First-principles data

With DFT (r2SCAN), we obtain for Sr2TiNbO6 (P4/mmm) a volume of the unit cell of 126.1 Å³ and a number of atoms in the cell of 10.
Calculations on CrAl3S6 (R3) with DFT (r2SCAN) yield a volume of the unit cell (hexagonal axes) of 530.1 Å³ and a number of formula units Z of 3.
With PET-MAD-S 1.6+D3(BJ) (machine-learned potential), we obtain for CaKI2Br (P1) a volume of the unit cell (Z = 2) of 410.3 Å³ and a volume per atom of 41.03 Å³.
Calculations on Fe2SrO5 (Pbam) with DFT (r2SCAN) yield a volume of the unit cell (32 atoms) of 380.2 Å³.
Calculations on AlHg2CuSe4 (I-42m) with DFT (r2SCAN) yield a volume of the unit cell (Z = 2) of 404.9 Å³.
With DFT (r2SCAN), we obtain for FeCuLaCaO6 (Pc) a volume of the unit cell of 221.8 Å³, a number of atoms in the cell of 20 and a volume per atom of 11.09 Å³.
With r2SCAN+rVV10, we obtain for PdRbAsS4 (I4/mcm) a volume of the unit cell (28 atoms) of 811.4 Å³ and a volume per atom of 28.98 Å³.
Calculations on ZrAl2MgO6 (P4/mmm) with MACE-MPA-0 (machine-learned potential) yield a volume of the unit cell of 97.37 Å³ and a number of formula units Z of 1.
With DFT-PBEsol, we obtain for VTiTaHfSi8 (Cm) a volume of the unit cell (24 atoms) of 344.2 Å³ and a volume per atom of 14.34 Å³.
With r2SCAN+rVV10, we obtain for C16H26B2N2O8 (P1) a volume of the unit cell (Z = 1) of 447.7 Å³ and a volume per atom of 8.290 Å³.
Calculations on L10 AuPd with DFT (r2SCAN) yield a volume of the unit cell (2 atoms) of 32.32 Å³.
Calculations on ZnMg7Sb8F40 (P1) with DFT (r2SCAN) yield a volume of the unit cell of 768.9 Å³ and a number of formula units Z of 1.
Calculations on YScO2(O2) (Imma) with DFT (r2SCAN) yield a volume of the unit cell of 283.9 Å³ and a number of formula units Z of 4.
Calculations on InNH2 (P3m1) with SevenNet-0+D3(BJ) (machine-learned potential) yield a volume of the unit cell of 54.75 Å³, a number of atoms in the cell of 4 and a volume per atom of 13.69 Å³.
With HSEsol, we obtain for CuRhIn4 (I422) a volume of the unit cell (12 atoms) of 227.6 Å³ and a volume per atom of 18.96 Å³.
Calculations on dolomite-type Cd0.5Mg0.5CO3 (R-3) with PET-OMAD-S (machine-learned potential) yield a volume of the unit cell (hexagonal axes, 30 atoms) of 309.0 Å³.
Calculations on Zr2Sc4SiN8 (C2/m) with DFT (r2SCAN) yield a volume of the unit cell of 352.8 Å³ and a number of formula units Z of 2.
With DFT (r2SCAN), we obtain for WBa3N4 (Pbca) a volume of the unit cell of 1388 Å³ and a number of formula units Z of 8.
Calculations on InMg5 (Cm) with DFT (r2SCAN) yield a volume of the unit cell of 271.2 Å³, a number of formula units Z of 2 and a volume per atom of 22.60 Å³.
With AM05, we obtain for Pd2ThSi2 (I4/mmm) a volume of the unit cell of 173.7 Å³ and a number of formula units Z of 2.
Calculations on KRb2Cl3 (P-3m1) with DFT-PBE yield a volume of the unit cell of 215.0 Å³, a number of formula units Z of 1 and a volume per atom of 35.84 Å³.
With hybrid DFT (HSE06), we obtain for monoclinic WNb12O33 a volume of the unit cell of 1264 Å³ and a number of formula units Z of 2.
Calculations on LuPS4 (lutetium thiophosphate) (P21/c) with r2SCAN+rVV10 yield a volume of the unit cell of 549.6 Å³ and a number of formula units Z of 4.
Calculations on cubic silicon nitride with PET-OMAD-S (machine-learned potential) yield a volume of the unit cell of 464.9 Å³, a number of atoms in the cell of 56 and a volume per atom of 8.302 Å³.
Calculations on Al2PAs (Ima2) with PET-MAD-S 1.6 (machine-learned potential) yield a volume of the unit cell of 694.4 Å³ and a number of formula units Z of 8.
With DFT-PBEsol, we obtain for La3Al4Ge2 (C2/m) a volume of the unit cell (Z = 2) of 421.3 Å³ and a volume per atom of 23.41 Å³.
Calculations on VRu2 (Immm) with DFT (r2SCAN) yield a volume of the unit cell (6 atoms) of 80.97 Å³ and a volume per atom of 13.50 Å³.
With DFT-PBEsol, we obtain for In2AsSb (Pmn21) a volume of the unit cell of 256.9 Å³ and a number of atoms in the cell of 8.
With LAK, we obtain for Na2Rb3SiP3 (P21/c) a volume of the unit cell of 985.7 Å³ and a number of formula units Z of 4.
Calculations on 1T-VTe2 (P-3m1) with HSE06+D3(BJ) yield a volume of the unit cell (Z = 1) of 71.69 Å³ and a volume per atom of 23.90 Å³.
Calculations on Heusler LuCu2In (Fm-3m) with DFT (r2SCAN) yield a volume of the unit cell of 274.8 Å³ and a number of formula units Z of 4.
With LAK, we obtain for PdMn (P4/mmm) (remark: doubtful: it relaxed to a cell whose proportions differ from the given one's by over 8%) a volume of the unit cell of 31.89 Å³, a number of atoms in the cell of 2 and a volume per atom of 15.95 Å³.